Simulation summary

Calculations on WMnIr₂ in P4/mmm with r2SCAN + spin-orbit coupling yield an orbital contribution to the Mn magnetic moment with spins oriented along the c axis of 0.057 Bohr magnetons and a m_orb(Mn) for M ∥ [110] of 0.061 Bohr magnetons. With hybrid DFT (HSE06), we obtain for LiScZrS₄ in Imma a theoretical minimum direct band gap of 1.95 eV and a bandgap calculated with spin–orbit coupling (SOC) of 1.91 eV. Calculations on Sr₂HfIrO₆ in C2/m with hybrid DFT (HSE06) yield a theoretical minimum direct band gap of 1.32 eV. Calculations on LaNb(PO₄)₂(SO₄) in Cc with DFT (r2SCAN) yield a C46 of -18.2 GPa. With DFT (r2SCAN), we obtain for Ba₆IrAu₃ in P2₁/c a Bader partial charge averaged over Ba sites of 1.07 e, a Bader partial charge averaged over Ir sites of -1.99 e and a Bader partial charge averaged over Au sites of -1.47 e. Calculations on SrGdCrO₄ in I4mm with r2SCAN + spin-orbit coupling yield a m_orb(Cr) for M ∥ [1 −1 0] of -0.023 Bohr magnetons and an orbital contribution to the Cr magnetic moment with spins oriented along the c axis of -0.021 Bohr magnetons. In the lab, HgSe (F-43m) shows a band gap of 0.0 eV (zero-gap material). With hybrid DFT (HSE06), we obtain for cinnabar-type HgSe a theoretical energy band gap of 1.42 eV. With hybrid DFT (HSE06), we obtain for Gd₆MgSi₂S₁₄ in P3 a theoretical minimum direct band gap of 3.05 eV. Calculations on F-43m LiZnN(110) on P42/mnm SnO2(110) with r2SCAN+rVV10 with HSE06 band edges yield a barrier height for holes going from the film to the substrate of 2.84 eV and a barrier height for electrons going from the substrate to the film of 1.89 eV. With r2SCAN+rVV10 shifted to the HSE06 gap, we obtain for LiGaZrCl₆ in P-31c a refractive index in the long-wavelength limit of 1.97, a clamped-ion dielectric permittivity ε(∞) of 3.89, an optical constant n at 589 nm of 2.07, a long-wavelength refractive-index anisotropy of 0.026, a birefringence at a wavelength of 589 nm of 0.042 and an Abbe coefficient of 12. With hybrid DFT (HSE06), we obtain for InGaAl₂SbAs₃ in Cm a volume per atom of 20.8 Å³ per atom. With DFT (r2SCAN), we obtain for Na₈Li(CN₂)₃(N₃)₃ in Pm-3m (remark: without LO-TO splitting) a top zone-centre optical mode of 2114 cm^-1. Calculations on Al3NAs2 in I-4m2 (-0.75% uniaxial strain along [110]) with PBEsol on HSE06 bands + spin-orbit coupling yield a one-third of the trace of the electron mobility tensor at 300 K of 1460 cm²/(V s), a longitudinal electron mobility (parallel to stress, 300 K) of 1219 cm²/(V s), a mean electron mobility transverse to the applied stress at 300 K of 1581 cm²/(V s), an orientation-averaged mobility of holes at 300 K of 246.6 cm²/(V s), a hole mobility along the stress direction at 300 K of 332.5 cm²/(V s) and a 300 K mobility of holes averaged over directions perpendicular to the stress of 203.6 cm²/(V s). Calculations on Ag₇In₂ in P-3m1 with DFT (r2SCAN) yield a ΔHf of -0.03 eV per atom. Calculations on C₂₀H₈O₆ in I4₁md with r2SCAN + spin-orbit coupling yield a magnitude of the valence-band spin splitting of 0.00 meV and a CB spin splitting of 1 meV. Calculations on Nb₄Ru₄CN₃ in Amm2 with r2SCAN+rVV10 yield a density of electronic states g(E) within roughly 0.4 eV on either side of the Fermi level of 0.589 states/eV per atom and a configurational energy (I4mm ordering taken as zero) of -4.563 meV atom⁻¹. With DFT (r2SCAN), we obtain for TaCoB₄ in P6/mmm an occupation n_5d per Ta atom of 3.9, a Ta 5d-band center vs. EF (occupied states) of -5.31 eV, an occupation n_3d per Co atom of 7.9, a Co 3d-band center vs. EF (occupied states) of -2.55 eV, an occupation n_2p per B atom of 2.6 and a B 2p-band center vs. EF (occupied states) of -6.73 eV. With r2SCAN+rVV10, we obtain for CaY2Te3 in Immm an ωp of 4.34 eV, a root mean square (RMS) electron velocity on the Fermi surface of 6.94 ×10⁵ m/s, a resistivity–mean free path product (ρλ) of 18.7 ×10⁻¹⁶ Ω m², an ωp,min of 3.64 eV, an ωp,max of 4.72 eV and a product of resistivity and electron mean free path along the most favourable axis of 16.5 ×10⁻¹⁶ Ω m². With DFT (r2SCAN), we obtain for HfCo₄B in P6/mmm a DOS at EF of 0.96 per eV per atom. Calculations on Al₂BP₂As in I-4m2 with DFT (r2SCAN) yield a ΔHf of -0.35 eV per atom. Calculations on MoO3 in Pc (at 300 K) with DFT (r2SCAN) yield a phonon thermal conductivity in the a direction inside one 100 nm grain of 3.5 W/m-K, a phonon thermal conductivity in the b direction inside one 100 nm grain of 4.5 W/m-K and a single-grain lattice thermal conductivity κl (c axis, 100 nm grain) of 4.1 W/m-K. With HISS, we obtain for the (100) surface of HfTi4C5 in C2/m (8.9 Å film) a work function φ of 4.08 eV. Calculations on CsNiThSe₃ in P-1 with r2SCAN+rVV10 yield a magnetic moment of 0.00 μB/atom. With DFT (r2SCAN), we obtain for TiCu₂P₂ in P-3m1 an average interband ε₂ between 800 and 2500 nm of 28. With DFT (r2SCAN), we obtain for amorphous (Si₀.₉Ge₀.₁)O₂ (remark: a learned potential made the glass) a low-frequency dielectric constant of 3.757. With DFT (r2SCAN), we obtain for Ta₄InSnC₂ in P-6m2 a real permittivity ε′ at 633 nm of -0.45 and an Im(ε) at 633 nm of 16. Calculations on Al on Mg's site in MgAgSb in I-4c2 with r2SCAN with HSE06 band edges (remark: further charges may be stable) yield a (+/0) donor level above the valence band of 0.29 eV and a (+/0) donor level below the conduction band of 0.00 eV. Calculations on Pnma GeSe(100) on Fm-3m RbH(110) with r2SCAN+rVV10 yield a work of separation of 0.543 J m-2, a shortest interfacial contact distance of 1.66 Å and an interfacial dipole shift of 2.65 eV. With DFT (r2SCAN), we obtain for CaNb₄O₈ in Cm a modulus of rigidity of 98.3 GPa, an E-modulus of 249 GPa, a transverse contraction ratio of 0.27, a density ρ of 5.60 g/cm3, a bulk modulus B of 175 GPa and an elastic anisotropy (universal index) of 0.14. Calculations on NbW₄ in C2/m with DFT (r2SCAN) yield an ωp of 6.88 eV, a root mean square (RMS) electron velocity on the Fermi surface of 8.97 ×10⁵ m/s, a resistivity–mean free path product (ρλ) of 9.78 ×10⁻¹⁶ Ω m², an ωp,min of 6.77 eV, an ωp,max of 7.05 eV and a product of resistivity and electron mean free path along the most favourable axis of 9.23 ×10⁻¹⁶ Ω m². Calculations on CdSnAsSb in Cc (uniaxial strain ε = +2% along [001]) with DFT (r2SCAN) yield a lattice parameter a of 8.990 Å, a lattice constant b of 8.936 Å, a c-axis lattice parameter of 7.793 Å, a density ρ of 5.581 g/cm3, an average distance from each atom to its closest neighbor of 2.701 Å and a shortest As–neighbor distance in the first coordination shell of 2.655 Å. Calculations on BaNi4O8 in R-3m with DFT (LDA) yield a density of electronic states g(E) within roughly 0.4 eV on either side of the Fermi level of 0.740 states/eV per atom, a spin polarisation of the electronic states near the Fermi level of 43.05 % and a maximum atom-resolved spin moment of 0.546 Bohr magnetons.